First-principles data

Calculations on cerium tetraboride (CeB4) (P4/mbm, No. 127) with DFT-r2SCAN yield a Drude plasma energy ħΩ_p of 2.81 eV, an rms Fermi velocity ⟨v_F²⟩^(1/2) of 2.40 ×10⁵ m/s, a λ × ρ_0 of 16.5 ×10⁻¹⁶ Ω m², a minimum plasma frequency of 2.44 eV, a maximum plasma frequency of 3.45 eV and a product of bulk resistivity and mean free path (ρ_0λ) along the optimal axis of 11.1 ×10⁻¹⁶ Ω m².
Calculations on LaNiAgSi2(100) (P4/nmm, No. 129) (6.3 Å slab) with DFT-r2SCAN yield a mean nearest-neighbor separation of 2.507 angstrom, a distance between the top and bottom atomic planes of the slab of 4.219 angstrom and a shortest interatomic contact of 2.258 angstrom.
Calculations on C16H12CdN6S4 (P21/c, No. 14) with r2SCAN+rVV10 yield a conduction-band density-of-states effective mass of 8.7 m_0, an electron effective density of states (Nc) at room temperature of 6.5e+20 cm⁻³, a splitting between the lowest and second-lowest conduction bands of 0.00 eV, an effective mass of holes of 2.6 m_0, a m_h* (DOS) of 2.3 m_0 and a valence band effective density of states N_v at room temperature of 8.6e+19 cm⁻³.
Calculations on the (110) surface of SiN2 (Pa-3) (4.7 Å film) with BEEF-vdW yield a computed E_g^dir of 0.428 eV.
With DFT-r2SCAN, we obtain for ThV2O6(SeO3) (Pbcm, No. 57) an EFG tensor eigenvalue V_zz for Th of -6.05 ×10²¹ V/m², a quadrupole asymmetry parameter for thorium of 0.28, an abs(C_Q) for Th of 455 MHz, a frequency of the uppermost Th NQR line of 135 MHz, an EFG tensor eigenvalue V_zz for Se of -34.8 ×10²¹ V/m² and a quadrupole asymmetry parameter for selenium of 0.14.
With r2SCAN+rVV10, we obtain for CuSn2Sb3 (Cc, No. 9) a N(E_F) of 0.053 per eV per atom.
With DFT-r2SCAN, we obtain for V_Si^0 in wurtzite-stannite Cu2HgSiSe4 (Si-rich growth conditions) an unrelaxed E_form of 3.39 eV.
Calculations on YTi7Si8O28 (P1, No. 1) with r2SCAN+U yield a computed E_gap of 1.81 eV.
With DFT-r2SCAN, we obtain for Y6CrSi2S14 (P1) (at 300 K) a κ_ph ∥ a of 1.7 W m⁻¹ K⁻¹, a κ_L along b of 1.6 W m⁻¹ K⁻¹ and a lattice thermal conductivity along [001] of 1.6 W m⁻¹ K⁻¹.
With r2SCAN+U, we obtain for Ag3Cu2PuO6 (C2/m, No. 12) a Pu 5f PDOS per atom integrated over occupied states of 4.8, a band center ε_5f − E_VBM of occupied Pu states of -2.12 eV, an O 2p PDOS per atom integrated over occupied states of 4.9 and a band center ε_2p − E_VBM of occupied O states of -3.83 eV.
With r2SCAN+U, we obtain for CaLa2FeO6 (P-1, No. 2) a magnetic moment of 0.00 μ_B/atom.
Calculations on Ni2Pd4As3 (Amm2) with DFT-r2SCAN yield an interband imaginary permittivity ε″ at 3 eV of 12 and an interband imaginary permittivity ε″ at 5 eV of 6.7.
When ZrSi2 (Cmcm) is measured, the Young's modulus is 270 GPa (orthorhombic) and the Poisson's ratio is 0.22. With r2SCAN+D3, we obtain for C49 zirconium disilicide an isotropic shear modulus of 106 GPa, a Young's modulus (isotropic average) of 252 GPa, an isotropic Poisson's ratio of 0.190, an elastic stiffness coefficient c11 of 259 GPa, an elastic stiffness coefficient c12 of 80.7 GPa and an elastic stiffness coefficient c13 of 92.2 GPa.
Calculations on maleevite (BaSi2B2O8) with DFT-r2SCAN yield an average on-site harmonic force constant for barium of 102 N/m, an average on-site harmonic force constant for silicon of 776 N/m, an average on-site harmonic force constant for boron of 480 N/m and an average on-site harmonic force constant for oxygen of 387 N/m.
With DFT-PBEsol, we obtain for Al3PAsSb (C2221, No. 20) (remark: doubtful: it relaxed to a cell whose proportions differ from the given one's by over 8%) a computed widest band gap in the vicinity of the Fermi level of 1.130 eV and a computed electronic gap between occupied and empty levels of 1.130 eV.
Calculations on MnPd2Zn (I4/mmm) with DFT-r2SCAN yield a real part of the dielectric function at 633 nm of -4.4 and an imaginary relative permittivity (2nk) at 633 nm of 28.